DFT results

At the a dielectric-dependent hybrid+SOC level, the LaScO3–BaGe0.75Ti0.25O3 heterointerface grown on BaGe0.75Ti0.25O3(001) shows a valence band offset (LaScO3 relative to BaGe0.75Ti0.25O3) of 0.180 eV, a calculated band gap E$_{g}$ of LaScO$_{3}$ of 6.212 eV and a calculated band gap E$_{g}$ of BaGe0.75Ti0.25O3 of 3.231 eV.